Calculated properties

r2SCAN+rVV10 run on C8H7ClO2 (P2_1/c, #14) finished: ΔE_hull = 188 meV per atom, E_coh per atom = 5.02 eV per atom, density ρ = 1.53 g/cc
r2SCAN run on Ag2S (Ama2) finished: ΔE_hull = 40 meV per atom, E_coh per atom = 2.98 eV per atom, density ρ = 6.10 g/cc; vs expt.: Ag2S (P21/c): cohesive energy 3.03 eV per atom (heats of formation); Ag2S (acanthite, P21/c): density 7.2 g/cm³
r2SCAN+rVV10 run on Rb2K3CuAs2 (P6_3/mmc, #194) finished: ΔE_hull = 34 meV per atom, E_coh per atom = 2.26 eV per atom, density ρ = 3.02 g/cc
r2SCAN+rVV10 run on RbLaCdSe3 (Cmcm, #63) finished: ΔE_hull = 11 meV per atom, E_coh per atom = 4.04 eV per atom, density ρ = 5.02 g/cc
r2SCAN+rVV10 run on TlCeZnTe3 (Cmcm) finished: ΔE_hull = 25 meV per atom, E_coh per atom = 3.63 eV per atom, density ρ = 6.60 g/cc, heat of formation with spin-orbit effects included = -0.952 eV per atom
r2SCAN+U run on Li2MnCrF6 (P1) finished: ΔE_hull = 54 meV per atom, density ρ = 3.45 g/cc
r2SCAN+rVV10 run on C15H20Cl2N2Ru (P-1, #2) finished: ΔE_hull = 178 meV per atom, E_coh per atom = 4.66 eV per atom, density ρ = 1.81 g/cc
r2SCAN run on K2AlF5·H2O (Cmcm, #63) finished: ΔE_hull = 0.0 meV per atom, E_coh per atom = 4.42 eV per atom, density ρ = 2.68 g/cc
r2SCAN+rVV10 run on RbAcSn2Br8 (P-1, #2) finished: ΔE_hull = 109 meV per atom, E_coh per atom = 3.42 eV per atom, density ρ = 4.32 g/cc, heat of formation with spin-orbit effects included = -1.455 eV per atom
r2SCAN+rVV10 run on Ca6BiSb3 (Cmc2_1, #36) finished: ΔE_hull = 94 meV per atom, E_coh per atom = 3.51 eV per atom, density ρ = 3.78 g/cc, heat of formation with spin-orbit effects included = -1.080 eV per atom
r2SCAN+U run on HgIn2UI6 (P1, #1) finished: ΔE_hull = 79 meV per atom, density ρ = 5.24 g/cc
r2SCAN+rVV10 run on YAgTe2 (P3m1, #156) finished: ΔE_hull = 31 meV per atom, E_coh per atom = 4.18 eV per atom, density ρ = 5.99 g/cc, heat of formation with spin-orbit effects included = -1.043 eV per atom; vs expt.: density 6.6 g/cm³ (trigonal, CuScS2 type, X-ray)
r2SCAN+rVV10 run on C17H15BrO (C2) finished: ΔE_hull = 193 meV per atom, E_coh per atom = 5.05 eV per atom, density ρ = 1.58 g/cc
r2SCAN+rVV10 run on Ag2TeSe2S (Cc, #9) finished: ΔE_hull = 15 meV per atom, E_coh per atom = 2.95 eV per atom, density ρ = 6.43 g/cc, heat of formation with spin-orbit effects included = -0.061 eV per atom
r2SCAN run on CuP4O11 (P-1, #2) finished: ΔE_hull = 0.0 meV per atom, E_coh per atom = 5.08 eV per atom, density ρ = 3.06 g/cc
r2SCAN+rVV10 run on C2H8Cl2CuN4 (C2/c, #15) finished: ΔE_hull = 278 meV per atom, E_coh per atom = 3.76 eV per atom, density ρ = 1.99 g/cc